DFT results

Calculations on the As1 Ti2(001) surface (space group I4/mmm) (slab thickness = 7.0 Å) with PBEsol+DMFT yield an electronic heat capacity coefficient of 13.869 mJ/(mol K²). With PBEsol+DMFT, we obtain for infinite-layer CaCuO2 (uniaxial strain ε = -1.5% along [110]) an electronic heat capacity coefficient of 3.632 mJ/(mol K²). With PBEsol+DMFT, we obtain for Be4FeGe (space group F-43m) an electronic heat capacity coefficient of 1.638 mJ/(mol K²). With PBEsol+DMFT, we obtain for Ga1 Ni1 Pt2 (space group P4/mmm) (shear strain of +4.5% between the [001] and [100] directions) an electronic heat capacity coefficient of 17.072 mJ/(mol K²). With PBEsol+DMFT, we obtain for the (100) surface of CsCo2S2 (space group I4/mmm) (7.4 Å film) an electronic heat capacity coefficient of 11.205 mJ/(mol K²). With PBEsol+DMFT, we obtain for Ge2 In3 Rh1 Y3 (space group P-62m) (remark: doubtful: the k-mesh, or the interpolation on it, may be too coarse) an electronic heat capacity coefficient of 5.967 mJ/(mol K²). Calculations on a (100) film of CaCo4As2 (about 14 Å thick (on the ordered crystal's own axes), with P for the outermost As) with PBEsol+DMFT yield an electronic heat capacity coefficient of 41.013 mJ/(mol K²). With PBEsol+DMFT, we obtain for Ni2 Pd1 S4 (space group Cmmm) an electronic heat capacity coefficient of 12.131 mJ/(mol K²).